r²SCAN+D3(BJ)-ATM predicts that a 2D form of ordered In₀.₅Ga₀.₅S₀.₅Se₀.₅ (P3m1) (number of layers: 1) has a cleaving energy of 0.21 J/m2.
HSE06 + spin-orbit coupling gives mobile electrons in half-Heusler CuMgSb (F4̄3m) a thermoelectric power (TEP) at 900 K with doping of 1e+18 per cubic centimetre of -1 μV K⁻¹, a thermoelectric power (TEP) at 900 K with doping of 1e+19 per cubic centimetre of -2 μV K⁻¹, a thermoelectric power (TEP) at 900 K with doping of 1e+20 per cubic centimetre of -5 μV K⁻¹ and a thermoelectric power (TEP) at 900 K with doping of 1e+21 per cubic centimetre of -30 μV K⁻¹.
r2SCAN meta-GGA gives Al₃Na₄Ge₃O₁₂Cl sodalite a Fröhlich coupling constant α for electrons of 2.67, an Eb (electron polaron) of 151 meV, an electron-polaron mass m_pol of 0.82 m_e and a ⟨ħω_LO⟩ of 54 meV.
r²SCAN+rVV10 predicts that Fm-3m Cu(100) on Pmc21 ScAlN2(010) [wurtzite (10-10)] (remark: this method failed a lab check: work of separation) has a work of separation per unit area of 2.11 J/m2.
r²SCAN+rVV10 gives a-Si–Mg–B–O (19.6 at.% Si, 15.3 at.% Mg, 4.3 at.% B and 60.9 at.% O) (remark: a learned potential made the glass) a mass per unit volume of 2.631 g/cm3, an E of 76.518 GPa, a ⟨CN_cation⟩ of 4.177, an average bond length d_avg of 1.780 Å and an energy of formation of -2.920 eV per atom.
r2SCAN meta-GGA gives Hf₃Sr₂O₈ (C2/m) (remark: without LO-TO splitting) a highest phonon wavenumber at q = 0 (without LO–TO splitting) of 662 cm^-1.
HSE06 + spin-orbit coupling predicts that MgCaBaAs₂ (Cmc2₁) has a 600 K conductivity-to-relaxation-time ratio (undoped) of 3.6e-05 ×10¹⁸ per Ω m s and a 900 K conductivity-to-relaxation-time ratio (undoped) of 0.0031 ×10¹⁸ per Ω m s.
r²SCAN+rVV10 predicts that Cu2CdGeTeS3 (Cm) has a shear modulus of elasticity of 26 GPa and an E of 71 GPa.